Task: estimate the r2SCAN meta-GGA result for the (001) facet of monoclinic Ba2O13Zr6 (space group C2/m) (Zr-terminated, with O and O beneath).
Answer: vacuum work function 3.24 eV

Q: What does r2SCAN meta-GGA give for the (100) facet of orthorhombic Ge2Ir2Ta (space group Pnnm) (Ge-terminated, with Ir beneath)?
A: The direction-averaged surface stress (tensile positive) is 0.6 N/m.

Q: What does r2SCAN meta-GGA give for wolframite-type MgMoO4?
A: The effective mass of electrons is 1.82 mₑ.

Task: estimate the r2SCAN+U result for monoclinic B2CaMnO5 (space group P2_1/c).
Answer: average net Bader charge per Ca atom 1.65 e, average net Bader charge per Mn atom 1.57 e, average net Bader charge per B atom 2.41 e and average net Bader charge per O atom -1.61 e

Q: What does r2SCAN+rVV10 give for monoclinic MnSe4Ta (space group C2/m)?
A: The volume scaling exponent of the magnetic moment is 0.43 and the inverse volume compressibility is 30.8 GPa.

Task: estimate the r2SCAN meta-GGA result for orthorhombic NiPS (space group Pca2_1).
Answer: heat of formation -0.43 eV per atom

Task: estimate the DD-RSH-CAM result for a missing P atom (V(P)) in orthorhombic ordered Ga0.2Al0.8P (space group Imm2) (site multiplicity 2, Wyckoff letter b, coordinates 0, 0.5, 0.75) (remark: further charges may be stable).
Answer: (3+/+) level relative to the valence band maximum 0.47 eV, (3+/+) level's depth below the conduction band minimum 1.98 eV, (+/−) level relative to the valence band maximum 1.74 eV and (+/−) level's depth below the conduction band minimum 0.71 eV

Task: estimate the r2SCAN meta-GGA result for rhombohedral LuN2Sc (space group R-3m).
Answer: modulus of rigidity 158 GPa and Young modulus 375 GPa

Q: What does r2SCAN+rVV10 with HSE06 band edges give for N incorporated on the Te sublattice (N(Te)) in monoclinic Ag2In2Se3Te (space group C2) (growth conditions most conducive to defect formation)?
A: The midgap formation energy is 3.34 eV.

Q: What does r2SCAN+rVV10 give for orthorhombic CsGeSe4Sm (space group P2_12_12_1)?
A: The VB1–VB2 splitting is 0.00 eV.

Task: estimate the r2SCAN meta-GGA result for rhombohedral CaMgS2 (space group R-3m).
Answer: r2SCAN Boltzmann-transport lattice thermal conductivity κ_l along the best-conducting direction at 300 K 10.54 W/mK

Q: What does DFT (PBEsol) give for K3NbO4 (space group I4/mmm)?
A: The heat of formation is -1.82 eV per atom.

Q: What does r2SCAN meta-GGA give for orthorhombic AlYZn (space group Pnma)?
A: The 4d-projected electron count per Y site in the occupied bands is 2.3, the yttrium 4d band centre (filled states only, Fermi level at zero) is -2.01 eV, the 3d-projected electron count per Zn site in the occupied bands is 9.9, the zinc 3d band centre (filled states only, Fermi level at zero) is -7.42 eV, the 3p-projected electron count per Al site in the occupied bands is 2.8 and the aluminum 3p band centre (filled states only, Fermi level at zero) is -2.23 eV.

Q: What does r2SCAN meta-GGA give for rhombohedral BaFeLa2O6 (space group R-3)?
A: The maximum local spin moment is 1.911 μB.

Task: estimate the r2SCAN+rVV10 shifted to the HSE06 gap result for monoclinic C9H12O5 (space group P2_1).
Answer: direct absorption onset at α = 1 μm⁻¹ 6.63 eV, theoretical energy difference ΔE (absorption onset minus band gap) 0.31 eV, direct absorption onset at α = 10 μm⁻¹ 7.84 eV, direct absorption coefficient at 589 nm 0.00 per μm and ideal solar cell efficiency η (thickness L = 0.5 μm, direct absorption) 0.0 %

Q: What does HSE06 hybrid DFT give for trigonal BiBr6CaK (space group P-31c)?
A: The theoretical minimum direct energy gap is 4.67 eV, the theoretical SOC-corrected band gap is 3.43 eV and the theoretical lowest direct energy gap with spin–orbit effects is 3.45 eV.